| compound | symmetry | case | theory | remark | valence band maximum below the vacuum level [eV] |
|---|---|---|---|---|---|
| TlTmS2 | R-3m | (0001) surface, ending in half a plane of Tl over S, from the bulk band edges | r2SCAN+rVV10 | 4f levels left out | 3.97 |
| ordered CdTe0.875Se0.125(100) surface | F-43m | terminated by a half layer of Cd over Te3Se, from the bulk band edges | HSE06 | - | 5.55 |
| Y3Si2O8Cl(010) surface | Pnma | terminated by O over YO, from the bulk band edges | HSE06 | - | 8.52 |
| bismuth(III) sulfide(100) surface | C2/m | terminated by S over S and Bi, from the bulk band edges | r2SCAN+rVV10 | - | 5.94 |
| Ba7B4S13 | C2/c | (110) surface, ending in half a plane of Ba2S2 over S, from the bulk band edges | HSE06 | - | 6.16 |
| Na2VO8P2(110) surface | P2_1/c | terminated by O over O and O, from the bulk band edges | r2SCAN+U | - | 7.20 |
| LiCuTe | P4/nmm | (001) surface | r2SCAN+rVV10 | - | 3.81 |
| silver bismuth selenide(100) surface | Fd-3m | - | r2SCAN+rVV10 | - | 4.62 |
| NiNaK2F6(110) surface | I4/mmm | terminated by a half layer of K over F, from the bulk band edges | r2SCAN+U | - | 5.52 |
| InZnAgTe3(010) surface | Cm | 4.5 Å slab | PBEsol | - | 5.10 |
| V2YLaO8(100) surface | I-4m2 | terminated by 2 O over LaYV2O4, from the bulk band edges | r2SCAN | - | 7.75 |
| ordered In2S1.5Se1.5 | Pm | 2D sheet, layer number N = 1 | r2SCAN+D3(BJ) | doubtful | 5.21 |